Calculated properties

At the DFT-r2SCAN level, La₄Al₃PtGe₄ in C2 shows a volume of the conventional unit cell of 566.9 Å³, a number of atoms in the cell of 24 and a volume per atom of 23.62 Å³.
According to DFT-r2SCAN, In₄SbP₃ in P4̄3m has a volume of the conventional unit cell (8 atoms) of 223.4 Å³ and a volume per atom of 27.93 Å³.
According to DFT-r2SCAN, K₅PuO₆ in C2/m has a conventional cell volume of 427.0 Å³ and a number of formula units Z of 2.
According to r²SCAN+U, FeOF in P63/mmc has a unit-cell volume of 73.92 Å³, a number of atoms in the cell of 6 and a volume per atom of 12.32 Å³.
According to RPBE, CsCl-type TiRu has a unit cell volume of 29.82 Å³ and a number of formula units Z of 1.
At the mBEEF level, Li2Tl2STe3 in C2 shows a unit cell volume of 499.1 Å³, a number of atoms in the cell of 16 and a volume per atom of 31.20 Å³.
According to MACE-MPA-0 (machine-learned potential), aluminum monoxycarbide in P4̄m2 has a cell volume V (4 atoms) of 45.13 Å³ and a volume per atom of 11.28 Å³.
At the DFT-r2SCAN level, WMoRu₅Ir in Amm2 shows a unit cell volume (Z = 2) of 226.0 Å³.
According to DFT-r2SCAN, WPt₂Ni in I4/mmm has a conventional cell volume (Z = 2) of 112.4 Å³ and a volume per atom of 14.05 Å³.
At the r²SCAN+rVV10 level, Mg4Zn4P12ON24 in P-43m shows a cell volume V of 519.3 Å³, a number of formula units Z of 1 and a volume per atom of 11.54 Å³.
According to DFT-r2SCAN, silicon carbide in P6₃/mmc has a cell volume V (Z = 2) of 33.23 Å³.
According to MACE-MPA-0 (machine-learned potential), L10 FeNi has a unit cell volume of 22.77 Å³ and a number of atoms in the cell of 2.
According to r²SCAN+D4, Hf₂SeBr₂ in P6₃/mmc has a unit cell volume of 226.3 Å³ and a number of atoms in the cell of 10.
According to DFT-PBEsol, Fe₂Pt₃ in I4/mmm has a cell volume V of 137.5 Å³ and a number of atoms in the cell of 10.
At the r²SCAN+D3(BJ) level, Cu₂MgCl₄ in P4̄2m shows a cell volume V of 150.4 Å³, a number of formula units Z of 1 and a volume per atom of 21.49 Å³.
According to PBEsol+D3, MgZn₂N₂ in P3̄m1 has a unit-cell volume (5 atoms) of 52.66 Å³.